First-principles data

When strontium yttrium palladium phosphide (SrYPd2P2) [No. 164] is calculated with DFT-r2SCAN, the CIE L* is 73, the CIE 1976 a* coordinate is 5, the b* is 9 and the chroma in the CIE L*a*b* colour space is 10. We ran DFT-r2SCAN on the Ho-Pd-In compound HoPdIn [No. 189] and found that its CIE L* is 75, its CIE 1976 a* coordinate is -2 and its b* is -2. We ran r2SCAN+rVV10 on the Ba-Pd-Al compound BaPdAl [No. 129] and found that its CIE L* is 84, its CIE 1976 a* coordinate is 0.00, its b* is 9 and its chroma in the CIE L*a*b* colour space is 9. When La4SSe2Sn [No. 74] is calculated with r2SCAN+rVV10, the CIE L* is 63, the CIE 1976 a* coordinate is 0.00, the b* is 5 and the chroma in the CIE L*a*b* colour space is 5. We ran DFT-r2SCAN on α-B2CU and found that its CIE L* is 74, its CIE 1976 a* coordinate is 2, its b* is 2 and its chroma in the CIE L*a*b* colour space is 3. When MnIr3 [I4/mmm] is calculated with DFT-r2SCAN, the CIE L* is 85, the CIE 1976 a* coordinate is 2, the b* is -1 and the chroma in the CIE L*a*b* colour space is 2. When Ba2Pt2Ge [C2/c] is calculated with DFT-r2SCAN, the CIE L* is 76, the CIE 1976 a* coordinate is -2, the b* is 7 and the chroma in the CIE L*a*b* colour space is 8. When the Ca-Zr-Ir compound CaZrIr4 [No. 216] is calculated with DFT-r2SCAN, the CIE L* is 87, the CIE 1976 a* coordinate is 0.00, the b* is -2 and the chroma in the CIE L*a*b* colour space is 2. We ran DFT-r2SCAN on the Sc-Mo compound ScMo3 [No. 71] and found that its CIE L* is 83, its CIE 1976 a* coordinate is -1, its b* is 4 and its chroma in the CIE L*a*b* colour space is 5. When BaInSn [Imm2] is calculated with DFT-r2SCAN, the CIE L* is 76, the CIE 1976 a* coordinate is 1, the b* is -2 and the chroma in the CIE L*a*b* colour space is 2. When the Sc-Zr-Pd compound ScZrPd3 [No. 12] is calculated with DFT-r2SCAN, the CIE L* is 70, the CIE 1976 a* coordinate is 5, the b* is -2 and the chroma in the CIE L*a*b* colour space is 6. When the Ti-Mn-Fe compound TiMnFe2 [No. 123] is calculated with DFT-r2SCAN, the CIE L* is 78, the CIE 1976 a* coordinate is 1, the b* is -1 and the chroma in the CIE L*a*b* colour space is 1. When copper zirconium selenide (CuZr2Se4) [No. 227] is calculated with DFT-r2SCAN, the CIE L* is 68, the CIE 1976 a* coordinate is -1, the b* is 14 and the chroma in the CIE L*a*b* colour space is 14. We ran DFT-r2SCAN on the Yb-Zn-Sn compound YbZnSn [No. 186] and found that its CIE L* is 81, its CIE 1976 a* coordinate is -7, its b* is -3 and its chroma in the CIE L*a*b* colour space is 8. When the Sc-Zr-Co compound ScZr2Co3 [No. 123] is calculated with DFT-r2SCAN, the CIE L* is 74, the CIE 1976 a* coordinate is -1, the b* is -5 and the chroma in the CIE L*a*b* colour space is 5. We ran DFT-r2SCAN on the Ca-Al compound CaAl [No. 63] and found that its CIE L* is 80, its CIE 1976 a* coordinate is 1, its b* is 3 and its chroma in the CIE L*a*b* colour space is 3. We ran DFT-r2SCAN on Y3Rh2IrZn3 [P-62m] and found that its CIE L* is 80, its CIE 1976 a* coordinate is 0.00, its b* is 0.00 and its chroma in the CIE L*a*b* colour space is 1. We ran DFT-r2SCAN on Y2ScRh4Ge3 [P-4m2] and found that its CIE L* is 75, its CIE 1976 a* coordinate is 0.00, its b* is -2 and its chroma in the CIE L*a*b* colour space is 2. When calcium lanthanum palladium germanide (CaLaPdGe2) [No. 12] is calculated with DFT-r2SCAN, the CIE L* is 71, the CIE 1976 a* coordinate is 2, the b* is 1 and the chroma in the CIE L*a*b* colour space is 2. We ran DFT-r2SCAN on lutetium platinum boride (LuPt2B) [No. 180] and found that its CIE L* is 75, its CIE 1976 a* coordinate is -4, its b* is 4 and its chroma in the CIE L*a*b* colour space is 6. When the Sc-Ir-Zn compound Sc4IrZn [No. 216] is calculated with DFT-r2SCAN, the CIE L* is 82, the CIE 1976 a* coordinate is -6, the b* is 5 and the chroma in the CIE L*a*b* colour space is 7. We ran DFT-r2SCAN on BaAgInGe2 [I-4m2] and found that its CIE L* is 76, its CIE 1976 a* coordinate is -2, its b* is 0.00 and its chroma in the CIE L*a*b* colour space is 2. When YPd2Zn9 [I41/amd] is calculated with DFT-r2SCAN, the CIE L* is 82, the CIE 1976 a* coordinate is 4, the b* is 5 and the chroma in the CIE L*a*b* colour space is 7. We ran DFT-r2SCAN on the Cu-Au-Al compound Cu2Au5Al [No. 55] and found that its CIE L* is 83, its CIE 1976 a* coordinate is 6, its b* is 8 and its chroma in the CIE L*a*b* colour space is 10. When cesium tantalum sulfide (CsTa4S8) [No. 166] is calculated with r2SCAN+rVV10, the CIE L* is 66, the CIE 1976 a* coordinate is 2, the b* is 39 and the chroma in the CIE L*a*b* colour space is 39. When LaPdCuAl5 [Imm2] is calculated with DFT-r2SCAN, the CIE L* is 83, the CIE 1976 a* coordinate is -2, the b* is 1 and the chroma in the CIE L*a*b* colour space is 3. When the Mg-Ru-In compound MgRuIn [No. 63] is calculated with DFT-r2SCAN, the CIE L* is 75, the CIE 1976 a* coordinate is -2, the b* is 4 and the chroma in the CIE L*a*b* colour space is 4. When the Sc-Ag-Al compound ScAg2Al [No. 225] is calculated with DFT-r2SCAN, the CIE L* is 72, the CIE 1976 a* coordinate is 11, the b* is 5 and the chroma in the CIE L*a*b* colour space is 12. When CLa6S2Se3 [No. 12] is calculated with r2SCAN+rVV10, the CIE L* is 46, the CIE 1976 a* coordinate is 6, the b* is -5 and the chroma in the CIE L*a*b* colour space is 8. When Hf2CuSi2 [C2/m] is calculated with DFT-r2SCAN, the CIE L* is 75, the CIE 1976 a* coordinate is -1, the b* is 3 and the chroma in the CIE L*a*b* colour space is 3. When Sc2Cu5Zn12 [R-3m] is calculated with DFT-r2SCAN, the CIE L* is 79, the CIE 1976 a* coordinate is 3, the b* is 15 and the chroma in the CIE L*a*b* colour space is 15. We ran DFT-r2SCAN on the Sc-Zr-Cu compound Sc4ZrCu [No. 123] and found that its CIE L* is 75, its CIE 1976 a* coordinate is 6, its b* is 5 and its chroma in the CIE L*a*b* colour space is 8.